First-principles data

When Cu₂CdSiS₄ [Pmn2₁] is calculated with r2SCAN, the strongest Raman line is 385 cm-1, the strongest Raman line percent of area is 28, the strongest Raman line efficiency is 1400 ×10⁻⁹ per cm per sr, the total Raman efficiency is 5000 ×10⁻⁹ per cm per sr and the mean electronic permittivity is 6.73.
We ran r²SCAN+rVV10 on RbMg₄Sb₃ [P4/mmm] (at 300 kelvin) and found that its cubic forces at classical thermal displacements percent of harmonic is 22, its four phonon percent of heat carrying phonons scattering is 18 and its tunnelling percent of conductivity is 4.
When orthorhombic silver indium selenide is calculated with HSE06, the energy of formation is -0.5 eV/atom. When AgInSe2 (I-42d) is measured, the formation enthalpy is -241.8 kJ/mol.
When V5WMn6 [Cmmm] is calculated with r2SCAN, the volume is 13 Å³/atom.
We ran r2SCAN on TaNb2B2 [P4/mbm] and found that its reflectance (450 nm) is 52 %, its reflectance (550 nm) is 54 %, its reflectance (633 nm) is 53 % and its reflectance (650 nm) is 53 %.
When LaHF₂ [R3m] is calculated with rVV10, the energy of formation is -3.0 eV/atom.
When ScZnGa₄ [Immm] is calculated with r2SCAN, the states at the Fermi level is 0.28 per eV per atom.
When strontium nitride [Ia-3] (non-spin-polarized) is calculated with r2SCAN, the density is 4.20 g/cm³ and the cohesive energy is 3.65 eV/atom.